formula	space group	case	experimental value	theory	remark	result
Dy3Co6Ge5	Immm, no. 71	-	-	r²SCAN	4f moments left out	largest local moment 1.82 μB; Js 0.00 T; magnitude of the spin polarisation P at the Fermi energy 0.00 %; energetic preference for ferromagnetism over the lowest-lying alternative ordering -43 meV per magnetic atom
Mn3Al5	Cmmm, no. 65	-	-	r²SCAN	-	density of states at the Fermi energy 0.36 per eV per atom
Ca3Rh(CN)3	P63/m, no. 176	conduction-band electrons	-	HSE06 + SOC	-	thermopower at 600 K for a doping level of 1e+18 cm⁻³ -558 uV/K; thermopower at 600 K for a doping level of 1e+19 cm⁻³ -361 uV/K; thermopower at 600 K for a doping level of 1e+20 cm⁻³ -176 uV/K; thermopower at 600 K for a doping level of 1e+21 cm⁻³ -51 uV/K
Ag2Ga2Se3S	C2, no. 5	Ga antisite on the Ag site, in the growth that favours it most	-	r2SCAN with HSE06 band edges	further charges may be stable	E_form at the VBM (q = +2) -0.78 eV; E_form at the VBM (q = +1) 0.33 eV; E_form at the VBM (q = 0) 1.46 eV
MnPt9Sb2	P4/mmm, no. 123	-	-	r²SCAN	-	Vzz at the Mn nucleus 0.68 ×10²¹ V/m²; quadrupole asymmetry parameter for manganese 0.00; magnitude of the Mn quadrupole coupling constant 5.45 MHz; max. NQR freq. (Mn) 1.63 MHz; Vzz at the Sb nucleus 2.10 ×10²¹ V/m²; quadrupole asymmetry parameter for antimony 0.00
Ti3Co2In3	P-62m, no. 189	-	-	GGA-PBEsol	-	minimum optical phonon frequency ω_min at the Γ point (imaginary modes negative) 89.07 1/cm
VO(HPO4)·2H2O	P21/c	-	-	r2SCAN+U+rVV10	-	electron effective mass parallel to the layers 2.6 mₑ; n-type DOS effective mass 8.9 mₑ; effective density of states for electrons at T = 300 K 6.7e+20 cm^-3; energy offset of the next same-spin conduction band 0.16 eV; effective mass of holes 44 mₑ; intralayer hole effective mass 30 mₑ
AgSnTe3	C2/m, no. 12	recoil-free γ-ray resonance absorption by tin-119	-	r2SCAN+rVV10	-	Sn isomer shift δ (vs. CaSnO3 or SnO2) 2.72 mm/s; quadrupole splitting (QS) at the Sn site 0.99 mm/s; Vzz at the Sn nucleus -11.9 ×10²¹ V/m²; quadrupole asymmetry parameter for tin 0.15
ScGaAl2N4	P4mm	at 4 GPa	-	PET-MAD-S 1.6 (machine-learned potential)	-	mean phonon thermal conductivity κph at a temperature of 300 K 9.343 W/(m·K); 300 K lattice thermal conductivity (LTC) transverse to the c axis 9.719 W/(m·K); κL along the c axis at 300 K 8.591 W/(m·K); isotropic average of the lattice thermal conductivity tensor at 300 K in the absence of isotopic disorder 9.365 W/(m·K)
Sr2AgTaO6	P21/m, no. 11	-	-	G0W0@r2SCAN	-	calculated difference between the direct and fundamental G0W0 band gaps without excitonic effects 0.17 eV
In2Se	P-3m1, no. 164	-	-	r2SCAN+rVV10	-	L* value 82; redness (a*) -7; b* coordinate in CIELAB colour space 0.00; C*ab 7
Co2Pt7	P-31m, no. 162	-	-	EAM (force field)	-	minimum optical phonon frequency ω_min at the Γ point (imaginary modes negative) 66.82 1/cm
SrAu5Al	I-4m2, no. 119	-	-	r²SCAN	-	average atomic basin volume of strontium from Bader analysis 16.8 Å3; average atomic basin volume of gold from Bader analysis 22.2 Å3; average atomic basin volume of aluminum from Bader analysis 9.4 Å3
BaTe2F10	C2/c, no. 15	H at an interstitial site, in the growth that favours it most	-	r2SCAN+rVV10 with HSE06 band edges	-	E_form at the VBM (q = +1) -1.90 eV; E_form at the VBM (q = 0) 2.19 eV; E_form at the VBM (q = -1) 5.92 eV
Li4ZnSe3	Cc, no. 9	-	-	r²SCAN	-	r2SCAN Eg w/o SOC 2.46 eV
L12 YPd3	Pm-3m	(111) surface, ending in YPd3 over YPd3	-	r²SCAN	-	isotropic part of the surface stress tensor (positive for tension) 1.4 N/m
YSeF	P21/m, no. 11	Zr substituting for Y, site 2e at 0.54 0.25 0.37	-	r2SCAN with HSE06 band edges	-	number of unpaired electrons in the +1 charge state 0.00; number of unpaired electrons in the 0 charge state 1; number of unpaired electrons in the -1 charge state 2
FeNi2Rh9	P4/mmm	-	-	r²SCAN	-	Fe-3d N(EF) per eV per Fe atom 0.36; Ni-3d N(EF) per eV per Ni atom 0.88; Rh-4d N(EF) per eV per Rh atom 0.92
Au6InGe2	C2/m, no. 12	-	-	r²SCAN	-	real part of the dielectric constant at a wavelength of 633 nm -22; imaginary relative permittivity (2nk) at 633 nm 23
Ti4RuZn3	P4/mmm, no. 123	-	-	r²SCAN	-	volume-normalized absorption cross section of a small nanosphere in water (400–700 nm) 13 μm²/μm³; volume-normalized absorption cross section of a small nanosphere in water (700–1350 nm) 3.8 μm²/μm³
Cs2Ti9Pb5Bi6	Fmmm, no. 69	-	-	r2SCAN+rVV10	-	elongation of the equilibrium crystal shape 1.04; flatness of the Wulff construction 5.11; dominant facet family's share of the equilibrium crystal shape (ECS) area 73 %; mean surface energy of the equilibrium morphology 0.36 J m-2; formation energy E_f of 5 nm NPs -0.174 eV atom⁻¹; particle sphericity from the Wulff construction 0.60
dmitryivanovite (CaAl2O4)	-	-	density 2.981 g/cm³ (298 K)	r²SCAN	-	energy above the convex hull 10 meV atom⁻¹; cohesion energy 6.26 eV atom⁻¹; mass per unit volume 3.00 g/cm³
Hf5Al3N	P63/mcm, no. 193	Si as a dilute alloying solute	-	r²SCAN	it replaces Al	enthalpy of solution at saturation 0.09 eV; solute misfit volume -4.5 Å³ per solute atom
BaMgAg2V2O8	P-3, no. 147	+2.25% uniaxial strain along [1-100], other dimensions held	-	HSE	-	calculated band gap 4.29 eV